Simulation summary

r2SCAN+rVV10 with HSE06 band edges predicts that a Pr2O2Te(103) (I4/mmm)/BaMg2As2(0001) (P-3m1) stack (remark: 4f levels left out) has a barrier height for holes going from the film to the substrate of -0.43 eV and a barrier height for electrons going from the substrate to the film of 0.24 eV.
r2SCAN+rVV10 with HSE06 band edges gives F-43m BeS(110) on I-42d CuInS2(101) a barrier height for holes going from the film to the substrate of -1.85 eV and a barrier height for electrons going from the substrate to the film of 1.04 eV.